Simulation summary

With r²SCAN+D3(BJ), we obtain for AsS₂ [C2/m, No. 12] a lowest zone-center optical phonon frequency (negative if imaginary) of -122.7 cm⁻¹.
Calculations on Na₃HgF₆ (sodium mercury fluoride) [R3, No. 146] with HSE06 yield a lowest zone-center optical phonon frequency (negative if imaginary) of -437.5 cm⁻¹.
Calculations on La₂PdNiSb₂ (lanthanum palladium nickel antimonide) [P6̄m2, No. 187] with PET-OMat-S (machine-learned potential) yield a lowest zone-center optical phonon frequency (negative if imaginary) of -38.97 cm⁻¹.
Calculations on LiZn2InSe4 [I-42m] with HISS yield a lowest zone-center optical phonon frequency (negative if imaginary) of 73.01 cm⁻¹.
With HSE06, we obtain for cubic tin dioxide [Pa3̄, No. 205] (under +1.5% shear between [110] and [001]) a lowest zone-center optical phonon frequency (negative if imaginary) of 112.1 cm⁻¹.
With PBEsol, we obtain for Mg₃Y₃Au₂Ga intermetallic [P6̄2m, No. 189] a lowest zone-center optical phonon frequency (negative if imaginary) of 77.43 cm⁻¹.
Calculations on HfTiCu intermetallic [P4/nmm, No. 129] with PBEsol yield a lowest zone-center optical phonon frequency (negative if imaginary) of 77.58 cm⁻¹, a phonon-limited in-plane resistivity ρ_ab at 300 K of 27.19 μΩ·cm, a ρ_c (phonon-limited, 300 K) of 40.67 μΩ·cm, an electron-phonon coupling strength λ of 0.310 and a mean free path of electrons at 300 K of 6.330 nm.
Calculations on V₃C₂N [Immm, No. 71] with MACE-MPA-0 (machine-learned potential) yield a lowest zone-center optical phonon frequency (negative if imaginary) of 148.0 cm⁻¹.
With r2SCAN, we obtain for SnNa₂STe₂ [P3m1, No. 156] (in the unit cell of Ag₂SnSTe₂) a lowest zone-center optical phonon frequency (negative if imaginary) of 63.33 cm⁻¹.
With r2SCAN, we obtain for Zr₄CdGa intermetallic [I422, No. 97] (under uniaxial strain of -2% in the [110] direction) a lowest zone-center optical phonon frequency (negative if imaginary) of 85.71 cm⁻¹.
With r²SCAN+D3(BJ), we obtain for HgP₂ (mercury phosphide) [P6₃/mmc, No. 194] (pressure: 2 GPa) a lowest zone-center optical phonon frequency (negative if imaginary) of 17.36 cm⁻¹.
With PBEsol, we obtain for CsNaHgF₆ (cesium sodium mercury fluoride) [P312, No. 149] (remark: doubtful: two programs disagree under PBEsol) a lowest zone-center optical phonon frequency (negative if imaginary) of 16.65 cm⁻¹.